## B20 ruthenium monosilicide
DD-r²SCANH with spin-orbit coupling results
excess of the least direct gap over the band gap by DD-r2SCANH: 0.10 eV

## hexagonal lanthanum oxysulfide [P-3m1]
DD-r²SCANH with spin-orbit coupling results
excess of the least direct gap over the band gap by DD-r2SCANH: 0.33 eV

## monoclinic Cd(C$_{5}$H$_{3}$O$_{2}$N$_{2}$)(N$_{3}$) [P2$_{1}$/c]
DD-r²SCANH with spin-orbit coupling results
excess of the least direct gap over the band gap by DD-r2SCANH: 0.03 eV

## monoclinic Mg$_{2}$HgZn$_{2}$Se$_{5}$ [C2]
DD-r²SCANH with spin-orbit coupling results
excess of the least direct gap over the band gap by DD-r2SCANH: 0.00 eV

## tetragonal Ag$_{2}$MgSiSe$_{4}$ [I-42m]
DD-r²SCANH with spin-orbit coupling results
excess of the least direct gap over the band gap by DD-r2SCANH: 0.00 eV

## Li4TeO5 [P-1]
DD-r²SCANH with spin-orbit coupling results
excess of the least direct gap over the band gap by DD-r2SCANH: 0.19 eV

## rhombohedral GaSiTe [R-3m]
DD-r²SCANH with spin-orbit coupling results
excess of the least direct gap over the band gap by DD-r2SCANH: 0.34 eV

## orthorhombic Ag$_{3}$PSe$_{4}$ [Pmn2$_{1}$]
DD-r²SCANH with spin-orbit coupling results
excess of the least direct gap over the band gap by DD-r2SCANH: 0.16 eV

## Bi2O2BrCl [P4/nmm]
DD-r²SCANH with spin-orbit coupling results
excess of the least direct gap over the band gap by DD-r2SCANH: 0.32 eV

## tetragonal La$_{2}$MoO$_{5}$ [P4/m]
DD-r²SCANH with spin-orbit coupling results
excess of the least direct gap over the band gap by DD-r2SCANH: 0.15 eV